First-principles data

ordered HfGa₀.₅Al₁.₅ (R-3m, no. 166) | optB88-vdW | density of states within about 0.2 eV of the Fermi energy 0.350 states/eV per atom
CrMo₈ (I4/mmm, no. 139), -1% biaxial strain in the (001) plane | r2SCAN+rVV10 | density of states within about 0.2 eV of the Fermi energy 0.564 states/eV per atom | strain energy per atom 5.584 meV atom⁻¹ | mean in-plane stress σ∥ (positive = tensile) -6.078 GPa